SnPo [F-43m] by OFR2 → DOS near E_F (about ±0.2 eV) 0.344 states/eV per atom, mean magnitude of the group velocity on the Fermi surface 4.425 10⁵ m/s
LaY2RhAl3Si2 [#38] by r²SCAN → La 5d orbital occupancy per atom 2.4, occupied La 5d band centre relative to E_F -2.63 eV, La 4f orbital occupancy per atom 0.2, occupied La 4f band centre relative to E_F -2.00 eV, Y 4d orbital occupancy per atom 2.1, occupied Y 4d band centre relative to E_F -2.59 eV
Cu3GaAl2Se6 [#5], Cu_Ga by HSE → double acceptor level (-/2-) above E_v 0.91 eV, double acceptor level (-/2-) below E_c 1.00 eV
Ca3La4O9 [#146] by r²SCAN shifted to the HSE06 gap → E_onset (direct absorption, α = 1/μm) 5.41 eV, calculated blueshift of the absorption onset from the bandgap 0.49 eV, E_onset (direct absorption, α = 10/μm) 6.03 eV, coefficient of direct absorption for 589 nm light 0.00 per μm, ideal solar cell efficiency for a 0.5 μm thick absorber with direct absorption only 0.0 %
BaCuBi3 [#31] by r²SCAN+rVV10 → volume-normalized absorption cross section of a small nanosphere in water (400–700 nm) 19 μm²/μm³, volume-normalized absorption cross section of a small nanosphere in water (700–1350 nm) 5.0 μm²/μm³
Bi3Ga5O12 [Ia-3d], interstitial O by HSE (remark: further charges may be stable) → transition level (0/2-) above E_v 1.57 eV, transition level (0/2-) below E_c 2.84 eV
GeSb2Te4 [#55] by r²SCAN+SOC (remark: The undoped crystal's own electrons and holes change the coefficient by 10 μV/K or more up to 10¹⁸ per cm³ at 300 K, up to 10²⁰ at 600 K and up to 10²⁰ at 900 K, and the second set's often at heavier doping and lower temperature too. Those values, of which some even have their sign reversed, hang on the gap, and on giving electrons and holes the same relaxation time. r2SCAN usually makes a gap too narrow. HSE06 gives these bands a gap of 0.38 eV) → undoped Seebeck coefficient at 300 K -22 μV/K, undoped Seebeck coefficient at 600 K -18 μV/K, undoped Seebeck coefficient at 900 K -23 μV/K
orthorhombic BaCu2Se2, Se_i, in the growth limit that most favours this defect by r²SCAN with HSE06 band edges (remark: further charges may be stable) → formation energy (E_F = E_g/2) 2.10 eV
ZnSn2F6 [#12] by r²SCAN+rVV10 → distance to the convex hull 104 meV/atom, cohesive energy (E_coh) 3.95 eV per atom, ρ_calc 5.37 g/cc, ΔH_f (incl. SOC) -2.391 eV per atom
Sr6MnN5 [#193], T/K = 300 by r²SCAN → third- to second-order force ratio F_3/F_2 in percent at classical thermal displacements 18, % of heat-carrying phonon scattering from 4ph processes 8, percent of lattice heat conduction due to interband phonon tunneling 13
CaTiF5 [#15] by r²SCAN+U → Ti atomic magnetic moment μ(Ti) 0.70 μB
BaSrCa2Pt [#10], Zr_Ca, 1 out of 12 by r²SCAN+D3(BJ)-ATM → DOS near E_F (about ±0.4 eV) 0.828 states/eV per atom